Computed values

BSeF (P21/m) was studied in r2SCAN+rVV10, where its hole effective mass m_h* at 2° to the [101] axis equals 0.43 m₀, its hole mass along the b-axis equals 0.67 m₀ and its hole effective mass m_h* at 11° to the [101̄] axis equals 5.7 m₀. Li₃Sr₂PaSe₆ (C2/m) was studied in r2SCAN+rVV10, where its hole effective mass m_h* at 13° to the [101̄] axis equals 0.50 m₀, its hole mass along the b-axis equals 1.7 m₀ and its hole effective mass m_h* at 9° to the [101] axis equals 2.3 m₀. Within r2SCAN+rVV10, C14H17N3O4 (P-1) is found to have a m* of holes at 2° from the a-axis of 11 m₀. Within r2SCAN+U, Zn₂NiIrO₆ (P2₁/c) is found to have a hole mass along the b-axis of 2.7 m₀, a m* of holes at 17° from the a-axis of 4.5 m₀ and a hole effective mass at 17° from the normal to the ab plane of 7.6 m₀.